Computed values

| Formula | Symmetry | Functional | Remark | Total spin moment per formula unit [μB] |
|---|---|---|---|---|
| Fe₂Ni₉Cu | P4/mmm | PBEsol+SOC | - | 10.74 |
| LaYCo₂C₂ | P4̄m2 | r²SCAN | - | 0.00 |
| LiGdF4 | I41/a | vdW-DF-cx | - | 7.00 |
| CsSbO₃ | R3̄ | vdW-DF3-opt2 | - | 0.00 |
| TaAsO₄ | Pca2₁ | r²SCAN | - | 0.00 |
| BaSrCaRuO6 | I-4 | r²SCAN | another spin order may be lower | 2.0 |
| bromine monochloride (BrCl) | Cmcm | r2SCAN+D4 | - | 0.00 |
| CoPd₃Ni₄ | P4/mmm | PBEsol | another spin order may be lower | 5.47 |
| MnIn14GeTe8Se16 | P1 | r2SCAN+rVV10 | the magnetic order is undecided | 5.00 |
| Be₂(HPO₃)(H₂PO₂)₂ | Cm | PBE | - | 0.00 |
| Ba₂CuO₂I | P2₁/m | HSE06 | - | 0.00 |
| LuTiO3 | Cc | r2SCAN+U | the magnetic order is undecided | 0.33 |
| GaAlSnO₅ | C2/m | HSE06 | - | 0.00 |
| Pt2MnGa | I4/mmm | r²SCAN | - | 4.4 |
| Hf₈FeCoZn₂ | I4/mmm | HSE06 | another spin order may be lower | 1.61 |
| antimony selenobromide (SbSeBr) | Pnma | vdW-DF-cx | - | 0.00 |
| HfMoP | P6̄2m | r²SCAN | - | 0.00 |
| Li₂AgMnO₃ | P4₂/mnm | PBE+U | another spin order may be lower | 3.60 |
| Zn₃MoN₄ | Pmn2₁ | r2SCAN+D4 | - | 0.00 |
| Zn3N2 | C2/m | HSE06 | - | 0.00 |
| MgZn₃S₄ | R3̄m | r²SCAN | - | 0.00 |
| CaCo₂As₂ | P4/nmm | HSE06 | other calculations of this phase find no net moment | 1.96 |
| Fe₈Co₂SnSi | I4/mmm | PBEsol | another spin order may be lower | 19.05 |
| TlInO2(OH)2 | Pm | r²SCAN | - | 0.00 |